Computed values

With r2SCAN, we obtain for Sc2ZrSnC in P4/mmm, #123 a hull distance of 57 meV per atom, a cohesive energy E_c of 5.73 eV atom⁻¹, a total DOS at the Fermi energy of 0.52 per eV per atom, a bare linear specific-heat coefficient γ_b of 6.10 mJ/(mol K²), a D_calc of 5.57 g cm⁻³ and a formation enthalpy with spin-orbit coupling of -0.805 eV atom⁻¹.

Calculations on Ti6FeNi in I4/mmm with r2SCAN yield a hull distance of 53 meV per atom, a cohesive energy E_c of 4.79 eV atom⁻¹, a total DOS at the Fermi energy of 0.94 per eV per atom, a bare linear specific-heat coefficient γ_b of 17.76 mJ/(mol K²) and a D_calc of 5.51 g cm⁻³.